Computed values

| crystal | symmetry | experiment | theory | compression modulus [GPa] |
|---|---|---|---|---|
| rhombohedral HfNF | R-3m | - | PET-MAD-S 1.6 (machine-learned potential) | 196 |
| zinc-blende HgSe | F-43m | bulk modulus = 50 GPa (zincblende) | MS2 | 50 |
| cubic HfTa<sub>3</sub>C<sub>4</sub> | Pm-3m | - | DFT (r2SCAN) | 316 |
| cubic Fe<sub>4</sub>Co<sub>4</sub>BeAl<sub>3</sub>Si<sub>4</sub> | P-43m | - | DFT (r2SCAN) | 243 |
| orthorhombic AgPdSbO<sub>4</sub> | Imma | - | DFT (r2SCAN) | 120 |
| hexagonal IrGe | P6<sub>3</sub>/mmc | - | hybrid DFT (HSE06) | 213 |
| monoclinic FePtSi<sub>2</sub> | P2<sub>1</sub>/c | - | DFT (r2SCAN) | 181 |
| orthorhombic YWN<sub>3</sub> | Cmcm | - | DFT (r2SCAN) | 156 |
| cubic Ta<sub>6</sub>NbBi | Pm-3 | - | DFT (r2SCAN) | 189 |
| Bi(SeO3)Cl | P212121 | - | r2SCAN+rVV10 | 29 |
| La11Cu4Si6 | C2/m | - | DFT (r2SCAN) | 57 |
| ThPd3Be2 | P6/mmm | - | DFT (r2SCAN) | 150 |
| monoclinic HgSn<sub>3</sub>SbAs | P2<sub>1</sub>/m | - | r2SCAN+rVV10 | 54 |
| ScZr5Al6 | Immm | - | DFT (r2SCAN) | 104 |
| VTe2 | C2/m | - | r2SCAN+rVV10 | 36 |
| tetragonal V<sub>4</sub>Mn<sub>5</sub>Co | P4/m | - | DFT (r2SCAN) | 112 |